r2SCAN predicts that Ca2Pd2Au [Immm] has a states at the Fermi level of 0.30 per eV per atom.

r2SCAN predicts that NiRuCuGe [F-43m] has a mean Bader charge (Ni) of -0.02 e, a mean Bader charge (Ru) of -0.39 e, a mean Bader charge (Cu) of 0.15 e and a mean Bader charge (Ge) of 0.25 e.

r2SCAN+rVV10 predicts that recoil-free γ-ray resonance absorption by antimony-121 in SrSb6S8I4 [P-1] has a mean isomer shift against InSb of -5.41 mm/s.

r2SCAN + SOC predicts that Fe4Ni15Ge [P4/mmm] has a spin magnetisation of 1.19 T.

PBEsol+DMFT predicts that Co3Al [Fm-3m] has a largest lasting moment of a d shell in the paramagnet of 1.522 μB, a largest instantaneous moment of a d shell of 1.836 μB and a mass enhancement of the quasiparticles of 4.347.

r2SCAN predicts that BiSc3(BO3)4 [R32] (remark: has imaginary modes; without LO-TO splitting) has a top optical phonon of 1271 cm-1.

r2SCAN+rVV10 gives Li12HgCd5S12 [Cmm2] a density of 3.54 g/cm³, an energy above competing phases of 40 meV/atom and a cohesive energy of 3.27 eV/atom.

r2SCAN with HSE06 band edges predicts that a Ga antisite on the S site (Ga_S) in hexagonal gallium(III) sulfide (under growth conditions most conducive to the defect, on the 6a site at (0.0, 0.35, 0.87)) (remark: further charges may be stable) has a formation energy with Fermi level at valence band top (charge -3) of 10.17 eV.

r2SCAN+U gives LiBiCoF6 [P-31c] an energy above hull of 28 meV/atom, a density of 5.54 g/cm³ and a formation energy with spin-orbit coupling of -2.569 eV/atom.

HSE06 gives an interstitial H atom (H_i) in amorphous Si42.86N57.14 (remark: this method failed its lab check in oxides; a learned potential made the glass; the carrier often lies away from the defect) a standard deviation over sites of the transition level above valence band (+1/0) of 0.30 eV and a standard deviation over sites of the transition level above valence band (0/-1) of 0.78 eV.

r2SCAN+rVV10 gives Sr2GaO3Br [P4/nmm] an energy above hull of 0.0 meV/atom, a cohesive energy of 5.12 eV/atom and a density of 5.35 g/cm³.

r2SCAN gives Pr3Au6Sn5 [Pmmn] a states at the Fermi level per eV per atom of its element (Pr 5d) of 0.63, a states at the Fermi level per eV per atom of its element (Au 5d) of 0.083, a states at the Fermi level per eV per atom of its element (Sn 5s) of 0.054 and a states at the Fermi level per eV per atom of its element (Sn 5p) of 0.32.